Calculations on C12H14MgN4O10 (P-1) with r2SCAN + SOC yield a VB spin splitting of 0.00 meV, an α (VB spin splitting) of 0.00 eV Å, a conduction-band spin splitting of 0.00 meV and a conduction-band spin-splitting coefficient α of 0.00 eV Å.
Calculations on GeAsP (P2₁, No. 4) with r2SCAN + SOC yield a VB spin splitting of 17 meV and a conduction-band spin splitting of 29 meV.
Calculations on C₄H₁₆I₄N₂O₂Pb (P2₁/c, No. 14) with r2SCAN + SOC yield a VB spin splitting of 0.00 meV, an α (VB spin splitting) of 0.00 eV Å, a conduction-band spin splitting of 0.00 meV and a conduction-band spin-splitting coefficient α of 0.00 eV Å.
With r2SCAN + SOC, we obtain for C10H5ClF2N2OS (P-1) a VB spin splitting of 0.00 meV, an α (VB spin splitting) of 0.00 eV Å, a conduction-band spin splitting of 0.00 meV and a conduction-band spin-splitting coefficient α of 0.00 eV Å.